DFT results

Formula	Symmetry	Case	Functional	Remark	Result
HZO	Pc	Ga replacing Hf, ordered alloy structure	PBE0	some electrons of Ga_Hf(-3) may be the host's own; the host may rearrange around Ga_Hf(-3)	transition level ε(3-/-) measured from the VBM 5.69 eV
HfMo2SiC4	P3m1	on the lattice of TiMo2SiC4	r²SCAN+SOC	-	calculated band gap Eg 0.0 eV
La₂LiRbTe₄	Cmcm	-	r²SCAN+rVV10	-	formation energy per atom -1.7 eV per atom
Ag₂CuZr	I4̄m2	at the lattice parameters of ZrAuAg₂	LDA	-	calculated band gap Eg 0.0 eV
Bi₂F₇	P2₁/m	-	r²SCAN+rVV10 shifted to the HSE06 gap	-	n∞ 1.76; electronic part of the relative permittivity (εel) 3.11; refractive index at 589 nm 1.82; Δn (long-wavelength limit) 0.051; birefringence at 589 nm 0.084; reciprocal dispersive power 15
TcIBr₃	Cc	-	r²SCAN+rVV10	-	me* along c 4.7 mₑ; electron effective mass along [010] 4.9 mₑ; electron effective mass perpendicular to the bc plane 11 mₑ
C₆H₈BKN₄	Cmc2₁	-	r²SCAN+rVV10	-	stiffness matrix element C11 17.3 GPa; stiffness matrix element C12 7.2 GPa; stiffness matrix element C13 7.5 GPa; stiffness matrix element C22 18.6 GPa; stiffness matrix element C23 10.7 GPa; stiffness matrix element C33 20.4 GPa
(311̄)-oriented Pd₂MnZn₂O₈ surface	C2/m	O-terminated, with O and PdO beneath, from the bulk band edges	r2SCAN	-	surface electron affinity χ 5.4 eV
C₁₄H₁₀Cl₂N₂O	P1̄	-	r²SCAN+rVV10	-	E_hull 317 meV/atom; cohesive energy per atom 5.13 eV per atom; crystallographic density Dx 1.51 g/cm³
AlGa₆N₃Sb₄	Imm2	-	PBEsol	-	formation energy per atom 0.1 eV per atom
Ga₂CuPtTi₂	P6̄m2	-	r2SCAN	-	CIE L* 77; a* 1; b* value 5; chroma C* 5
ZnPt₆La₂P	Pmmn	-	r2SCAN	-	atomic volume 20 Å³ per atom
MnRb₃O₃	P2₁/c	-	r²SCAN+U	-	F_vib(50 K) 40 meV/atom; F_vib(100 K) 35 meV/atom; F_vib(200 K) 16 meV/atom; F_vib(298 K) -14 meV/atom; F_vib(600 K) -144 meV/atom; F_vib(1000 K) -375 meV/atom
chalcopyrite magnesium silicon arsenide	I4̄2d	-	r²SCAN with spin–orbit coupling	-	ratio of electrical conductivity to relaxation time at 900 K without doping 0.00046 ×10¹⁸ per Ω m s
Pt₅PdY₄	C2/m	-	r2SCAN	-	plasma energy ħω_p 3.39 eV; square root of the mean-square Fermi velocity 4.29 ×10⁵ m/s; electrical resistivity times electron MFP 19.8 ×10⁻¹⁶ Ω m²; ħω_p,min 2.98 eV; maximum Drude plasma frequency 3.61 eV; resistivity × MFP along the best axis 18.3 ×10⁻¹⁶ Ω m²
(113̄)-oriented Ti₄CaSr₃O₁₂ surface	C2	-	r2SCAN	-	surface formation energy 1.2 J/m^2
Ti₂TaS₄Se₂	P3m1	at the lattice parameters of TaHf₂S₄Se₂	r²SCAN-L	-	DOS within ~0.2 eV of EF 0.679 states/eV per atom
Ga₆Ni₅Co	Immm	-	r2SCAN	-	plasma energy ħω_p 5.23 eV; square root of the mean-square Fermi velocity 5.81 ×10⁵ m/s; electrical resistivity times electron MFP 11.1 ×10⁻¹⁶ Ω m²; ħω_p,min 4.58 eV; maximum Drude plasma frequency 5.61 eV; resistivity × MFP along the best axis 9.82 ×10⁻¹⁶ Ω m²
SiSF2	Pnna	-	r²SCAN+rVV10	-	zz component of the F electric-field-gradient tensor in its principal axis system 11.0 ×10²¹ V/m²; asymmetry parameter η of the F EFG tensor 0.10
CdZnSiO4	Cm	neutral O vacancy (site 2 of 6), 28-atom cell, from the pure elements	HSE06	doubtful: it includes the strain energy of another functional's geometry	formation enthalpy 4.7 eV
(100)-oriented Ca₃NaSiS₃ surface	Pban	-	r2SCAN	-	surface formation energy 0.5 J/m^2
M-type gadolinium tantalate	C2/c	-	PBEsol	-	maximum polar LO phonon wavenumber 810 cm⁻¹
Rh₂NbLaSb₂	Pmn2₁	-	r2SCAN	-	m*h,∥c 0.72 mₑ; hole effective mass along the a axis 2.2 mₑ; hole effective mass along the b axis 13 mₑ
V₂SrBa₂O₈	R3m	-	r²SCAN shifted to the HSE06 gap	-	index of refraction at 589 nm for light polarized perpendicular to the c-axis 1.99; refractive index n in the crystallographic c direction at λ = 589 nm 2.02